Calculated properties

Calculations on holes in InGeS3 (space group C2/m) with r2SCAN + SOC (remark: The undoped crystal's own electrons and holes change the coefficient by 10 μV/K or more up to 10¹⁹ per cm³ at 900 K, and the second set's often at heavier doping and lower temperature too. Those values hang on the gap, and on giving electrons and holes the same relaxation time. r2SCAN usually makes a gap too narrow. HSE06 gives these bands a gap of 1.41 eV) yield a Seebeck coefficient at 600 K (doping 1e+18 per cm³) of 683 μV/K, a Seebeck coefficient at 600 K (doping 1e+19 per cm³) of 486 μV/K, a Seebeck coefficient at 600 K (doping 1e+20 per cm³) of 289 μV/K and a Seebeck coefficient at 600 K (doping 1e+21 per cm³) of 98 μV/K. Calculations on electron carriers in orthorhombic BiAg5Se4 (space group No. 71) with HSE06 + SOC yield a Seebeck coefficient at 600 K (doping 1e+18 per cm³) of -87 μV/K, a Seebeck coefficient at 600 K (doping 1e+19 per cm³) of -310 μV/K, a Seebeck coefficient at 600 K (doping 1e+20 per cm³) of -153 μV/K and a Seebeck coefficient at 600 K (doping 1e+21 per cm³) of -67 μV/K. Calculations on electron carriers in monoclinic PdS2O8 (space group No. 12) with HSE06 + SOC yield a Seebeck coefficient at 600 K (doping 1e+18 per cm³) of -738 μV/K, a Seebeck coefficient at 600 K (doping 1e+19 per cm³) of -539 μV/K, a Seebeck coefficient at 600 K (doping 1e+20 per cm³) of -343 μV/K and a Seebeck coefficient at 600 K (doping 1e+21 per cm³) of -158 μV/K. Calculations on electron carriers in monoclinic Al4GeO8 (space group No. 12) with r2SCAN + SOC yield a Seebeck coefficient at 600 K (doping 1e+18 per cm³) of -477 μV/K, a Seebeck coefficient at 600 K (doping 1e+19 per cm³) of -282 μV/K and a Seebeck coefficient at 600 K (doping 1e+20 per cm³) of -113 μV/K. With HSE06 + SOC, we obtain for electron carriers in rhombohedral MgCu2Se2 (space group No. 166) a Seebeck coefficient at 600 K (doping 1e+18 per cm³) of -310 μV/K and a Seebeck coefficient at 600 K (doping 1e+19 per cm³) of -136 μV/K. Calculations on holes in the valence band of trigonal Sn2TeS6 (space group No. 162) with HSE06 + SOC yield a Seebeck coefficient at 600 K (doping 1e+18 per cm³) of 622 μV/K, a Seebeck coefficient at 600 K (doping 1e+19 per cm³) of 424 μV/K, a Seebeck coefficient at 600 K (doping 1e+20 per cm³) of 231 μV/K and a Seebeck coefficient at 600 K (doping 1e+21 per cm³) of 86 μV/K. With r2SCAN + SOC, we obtain for holes in AgMg2AlSe4 (space group I-42m) a Seebeck coefficient at 600 K (doping 1e+18 per cm³) of 794 μV/K, a Seebeck coefficient at 600 K (doping 1e+19 per cm³) of 595 μV/K, a Seebeck coefficient at 600 K (doping 1e+20 per cm³) of 397 μV/K and a Seebeck coefficient at 600 K (doping 1e+21 per cm³) of 198 μV/K. Calculations on holes in the valence band of orthorhombic Al4As2O9 (space group No. 55) with HSE06 + SOC yield a Seebeck coefficient at 600 K (doping 1e+18 per cm³) of 812 μV/K, a Seebeck coefficient at 600 K (doping 1e+19 per cm³) of 614 μV/K, a Seebeck coefficient at 600 K (doping 1e+20 per cm³) of 416 μV/K and a Seebeck coefficient at 600 K (doping 1e+21 per cm³) of 218 μV/K. Calculations on electron carriers in orthorhombic InBa2AsS5 (space group No. 36) with HSE06 + SOC yield a Seebeck coefficient at 600 K (doping 1e+18 per cm³) of -640 μV/K, a Seebeck coefficient at 600 K (doping 1e+19 per cm³) of -442 μV/K, a Seebeck coefficient at 600 K (doping 1e+20 per cm³) of -246 μV/K and a Seebeck coefficient at 600 K (doping 1e+21 per cm³) of -58 μV/K. Calculations on electron carriers in rhombohedral V2Ba3Se8 (space group No. 166) with HSE06 + SOC yield a Seebeck coefficient at 600 K (doping 1e+18 per cm³) of -742 μV/K, a Seebeck coefficient at 600 K (doping 1e+19 per cm³) of -543 μV/K, a Seebeck coefficient at 600 K (doping 1e+20 per cm³) of -345 μV/K and a Seebeck coefficient at 600 K (doping 1e+21 per cm³) of -144 μV/K. With r2SCAN + SOC, we obtain for holes in the valence band of orthorhombic TiAsTe (space group No. 71) (remark: The undoped crystal's own electrons and holes change the coefficient by 10 μV/K or more up to 10²¹ per cm³ at 300 K, up to 10²¹ at 600 K and up to 10²¹ at 900 K, and the second set's often at heavier doping and lower temperature too. Those values, of which some even have their sign reversed, hang on the overlap, and on giving electrons and holes the same relaxation time. r2SCAN can close a real gap. HSE06 gives these bands no gap) a Seebeck coefficient at 600 K (doping 1e+18 per cm³) of -6 μV/K, a Seebeck coefficient at 600 K (doping 1e+19 per cm³) of -5 μV/K, a Seebeck coefficient at 600 K (doping 1e+20 per cm³) of 2 μV/K and a Seebeck coefficient at 600 K (doping 1e+21 per cm³) of 33 μV/K. Calculations on electron carriers in orthorhombic CuBiLa2S5 (space group No. 62) with r2SCAN + SOC (remark: The undoped crystal's own electrons and holes change the coefficient by 10 μV/K or more up to 10¹⁸ per cm³ at 900 K, and the second set's often at heavier doping and lower temperature too. Those values hang on the gap, and on giving electrons and holes the same relaxation time. r2SCAN usually makes a gap too narrow. HSE06 gives these bands a gap of 1.56 eV) yield a Seebeck coefficient at 600 K (doping 1e+18 per cm³) of -663 μV/K, a Seebeck coefficient at 600 K (doping 1e+19 per cm³) of -465 μV/K, a Seebeck coefficient at 600 K (doping 1e+20 per cm³) of -267 μV/K and a Seebeck coefficient at 600 K (doping 1e+21 per cm³) of -84 μV/K. Calculations on holes in the valence band of orthorhombic SnB2S4 (space group No. 66) with HSE06 + SOC yield a Seebeck coefficient at 600 K (doping 1e+18 per cm³) of 640 μV/K, a Seebeck coefficient at 600 K (doping 1e+19 per cm³) of 442 μV/K, a Seebeck coefficient at 600 K (doping 1e+20 per cm³) of 246 μV/K and a Seebeck coefficient at 600 K (doping 1e+21 per cm³) of 77 μV/K. Calculations on holes in Ag2ZnSiO4 (space group Pc) with r2SCAN + SOC (remark: The undoped crystal's own electrons and holes change the coefficient by 10 μV/K or more up to 10¹⁹ per cm³ at 900 K, and the second set's often at heavier doping and lower temperature too. Those values, of which some even have their sign reversed, hang on the gap, and on giving electrons and holes the same relaxation time. r2SCAN usually makes a gap too narrow. HSE06 gives these bands a gap of 2.18 eV; The holes are so heavy that they may hop rather than move in bands, which the calculation assumes) yield a Seebeck coefficient at 600 K (doping 1e+18 per cm³) of 818 μV/K, a Seebeck coefficient at 600 K (doping 1e+19 per cm³) of 626 μV/K, a Seebeck coefficient at 600 K (doping 1e+20 per cm³) of 428 μV/K and a Seebeck coefficient at 600 K (doping 1e+21 per cm³) of 230 μV/K. With r2SCAN + SOC, we obtain for electron carriers in trigonal AuMgLaP2 (space group No. 156) (remark: The undoped crystal's own electrons and holes change the coefficient by 10 μV/K or more up to 10¹⁸ per cm³ at 600 K and up to 10¹⁹ at 900 K, and the second set's often at heavier doping and lower temperature too. Those values hang on the gap, and on giving electrons and holes the same relaxation time. r2SCAN usually makes a gap too narrow. HSE06 gives these bands a gap of 0.81 eV) a Seebeck coefficient at 600 K (doping 1e+18 per cm³) of -510 μV/K, a Seebeck coefficient at 600 K (doping 1e+19 per cm³) of -436 μV/K, a Seebeck coefficient at 600 K (doping 1e+20 per cm³) of -244 μV/K and a Seebeck coefficient at 600 K (doping 1e+21 per cm³) of -89 μV/K. Calculations on electrons in ZrP2Se6 (space group R3) with r2SCAN + SOC yield a Seebeck coefficient at 600 K (doping 1e+18 per cm³) of -735 μV/K, a Seebeck coefficient at 600 K (doping 1e+19 per cm³) of -537 μV/K, a Seebeck coefficient at 600 K (doping 1e+20 per cm³) of -339 μV/K and a Seebeck coefficient at 600 K (doping 1e+21 per cm³) of -145 μV/K. Calculations on electron carriers in trigonal InGeO3 (space group No. 162) with r2SCAN + SOC yield a Seebeck coefficient at 600 K (doping 1e+18 per cm³) of -412 μV/K, a Seebeck coefficient at 600 K (doping 1e+19 per cm³) of -221 μV/K and a Seebeck coefficient at 600 K (doping 1e+20 per cm³) of -75 μV/K. With r2SCAN + SOC, we obtain for holes in the valence band of orthorhombic GaSc3O6 (space group No. 36) a Seebeck coefficient at 600 K (doping 1e+18 per cm³) of 710 μV/K, a Seebeck coefficient at 600 K (doping 1e+19 per cm³) of 512 μV/K, a Seebeck coefficient at 600 K (doping 1e+20 per cm³) of 318 μV/K and a Seebeck coefficient at 600 K (doping 1e+21 per cm³) of 159 μV/K. Calculations on electron carriers in orthorhombic PbBa2 (space group No. 62) with r2SCAN + SOC (remark: The undoped crystal's own electrons and holes change the coefficient by 10 μV/K or more up to 10¹⁸ per cm³ at 300 K, up to 10¹⁹ at 600 K and up to 10²⁰ at 900 K, and the second set's often at heavier doping and lower temperature too. Those values hang on the gap, and on giving electrons and holes the same relaxation time. r2SCAN usually makes a gap too narrow) yield a Seebeck coefficient at 600 K (doping 1e+18 per cm³) of -82 μV/K, a Seebeck coefficient at 600 K (doping 1e+19 per cm³) of -175 μV/K, a Seebeck coefficient at 600 K (doping 1e+20 per cm³) of -122 μV/K and a Seebeck coefficient at 600 K (doping 1e+21 per cm³) of -64 μV/K.